Calculated properties

Task: estimate the r²SCAN+rVV10 result for SnInSiN3 (P3m1).
Answer: magnetic moment per formula unit 0.00 μB

Q: What does r²SCAN give for SrNaSb (Pnma)?
A: The magnetic moment per formula unit is 0.00 μB.

Task: estimate the r²SCAN+U+rVV10 result for VO(OH)2 (C2/c).
Answer: magnetic moment per formula unit 1.00 μB

Task: estimate the r²SCAN+D3 result for La5Si3 (I4/mcm).
Answer: magnetic moment per formula unit 0.89 μB